Calculated properties

r2SCAN+rVV10 gives RhBi2 (space group P21/c) a net spin moment of 0.0 μB/atom.
DFT (r2SCAN) predicts that Hf4Ta2Al3C3 (space group C2/c) has a NN Ta–C separation of 2.17 Å, a NN Hf–C separation of 2.26 Å and a NN Ta–Al separation of 2.89 Å.